stannite Cu2CdSnTe4(101)/monoclinic HfSe3(101) was studied in r2SCAN+rVV10 with HSE06 band edges, where its valence band offset Ev(Cu2CdSnTe4) − Ev(HfSe3) equals -0.0664 eV and its conduction band offset Ec(Cu2CdSnTe4) − Ec(HfSe3) equals -0.381 eV.
Within r2SCAN+U, Sr2ScMoO6 (C2/m) is found to have a modulus of rigidity of 55.1 GPa, a tensile modulus of 148 GPa, a negative ratio of transverse to axial strain of 0.35, a crystallographic density Dx of 5.30 g/cm³, a K of 161 GPa and a universal anisotropy factor AU of 3.1.
orthorhombic NiPSc2 (Amm2) was studied in r2SCAN, where its L* value equals 75, its redness (a*) equals -2, its CIE b* equals 1 and its CIELAB chroma equals 2.
the (010) orthorhombic MoTa3W2 surface (Cmmm) (20.3 Å thin film) was studied in r2SCAN, where its WF equals 4.76 eV.
Within r2SCAN+rVV10, recoil-free γ-ray resonance absorption by neptunium-237 in monoclinic I4InNp (C2/c) is found to have a Np Mössbauer isomer shift with respect to NpAl2 of 27 mm/s.
monoclinic Br8Cd3Li2 (C2/m) was studied in r2SCAN+rVV10, where its electron density-of-states effective mass equals 0.32 m₀, its conduction band effective density of states Nc at room temperature equals 4.6e+18 cm^-3, its energy distance from the lowest conduction band to the next equals 0.66 eV, its mh* equals 1.9 m₀, its valence band DOS mass equals 5.2 m₀ and its hole effective density of states (Nv) at room temperature equals 2.9e+20 cm^-3.
Within LDA, rhombohedral BaF6Si (R-3m) (uniaxial strain ∥ [0001]: +3%) is found to have a strain-induced change in total energy of 3.743 meV atom⁻¹ and a σ_uniaxial (tensile > 0) of 3.606 GPa.
Within HSE06, monoclinic Cl6K2Pu (C2/m) is found to have a net magnetization of 0.44 μ_B/atom.
Within r2SCAN, calcite-type BGaO3 (R-3c) is found to have a modulus of rigidity of 117 GPa, a tensile modulus of 297 GPa, a negative ratio of transverse to axial strain of 0.27, a crystallographic density Dx of 4.98 g/cm³, a K of 208 GPa and a universal anisotropy factor AU of 0.42.
The V_{Se} defect in monoclinic Ag2GeHgSe2Te2 (C2) (defect formation energy minimized over growth conditions) was studied in r2SCAN+rVV10 with HSE06 band edges (remark: further charges may be stable), where its energy of formation for net charge 0 with the electron chemical potential at the VBM equals 0.92 eV.
A self-trapped electron in K2Mg2AsP (P4mm) was studied in r2SCAN+rVV10 (remark: no self-trapped carrier was found), where its energy gain upon self-trapping equals 0.00 eV.
the (101) tetragonal AuBaMg surface (P4/nmm) (11.9 Å thin film) was studied in LDA (remark: doubtful: it includes the strain energy of another functional's geometry), where its surface energy per unit area equals 0.72 J m⁻².
tetragonal O4RuSr (I4_1/a) was studied in r2SCAN, where its conduction-band effective mass parallel to the ab plane equals 3.4 m₀ and its electron m* (∥ c) equals 9.6 m₀.
orthorhombic BaCoO5Yb2 (Pnma) was studied in r2SCAN+U, where its energy above the convex hull equals 0.0 meV atom⁻¹, its crystallographic density Dx equals 8.59 g/cm³ and its SOC-corrected formation energy equals -2.944 eV/atom.
Within r2SCAN+rVV10, trigonal CdCl6LiY (P-31c) is found to have an energy above the convex hull of 28 meV atom⁻¹, a cohesive energy of the solid of 3.81 eV/atom and a crystallographic density Dx of 3.21 g/cm³.
beta-Al2TiO5 (Cmcm) was studied in r2SCAN, where its calculated E_gap equals 3.47 eV.
Within HSE06 with spin–orbit coupling, electron transport in cubic LaP3Sr3 (P2_13) is found to have a S at carrier concentration 1e+18 cm⁻³ and T = 900 K of -762 μV/K, a S at carrier concentration 1e+19 cm⁻³ and T = 900 K of -564 μV/K, a S at carrier concentration 1e+20 cm⁻³ and T = 900 K of -367 μV/K and a S at carrier concentration 1e+21 cm⁻³ and T = 900 K of -177 μV/K.
hexagonal H7Sr3Tc (P6_3/mmc) was studied in r2SCAN, where its EFG Vzz (Tc) equals 2.63 ×10²¹ V/m², its electric field gradient asymmetry η at the technetium nucleus equals 0.00, its absolute value of the nuclear quadrupole coupling constant of technetium equals 8.21 MHz and its highest nuclear quadrupole resonance frequency of technetium equals 1.37 MHz.
Within PET-OMat-S (machine-learned potential), Sc2TiMnAu8 (I4/mmm) is found to have a lowest Γ-point phonon frequency excluding acoustic modes (imaginary reported as negative) of 45.44 cm-1.
Within Stillinger-Weber (force field), tetragonal ordered Cd0.8Zn0.2Se0.2Te0.8 (I-4m2) (-2.25% biaxial strain in (001), no Poisson relaxation) is found to have a lowest Γ-point phonon frequency excluding acoustic modes (imaginary reported as negative) of 41.37 cm-1.
Sr2Ag2Zn (C2/m) was studied in r2SCAN, where its worst-axis ρ0λ equals 31.9 ×10⁻¹⁶ Ω m².
monoclinic CdCuGaS3 (Cc) (ordered P1 structure with 71% unlike-atom pairs) was studied in AM05 (remark: doubtful: it includes the strain energy of another functional's geometry), where its formation enthalpy equals -0.55 eV/atom.
tetragonal AsMg2Pd8 (P4/mmm) was studied in r2SCAN, where its formation enthalpy equals -0.50 eV/atom.
Within r2SCAN+rVV10, orthorhombic PoSe2Y2 (Immm) is found to have a calculated smallest direct gap including spin–orbit coupling (SOC) of 1.72 eV.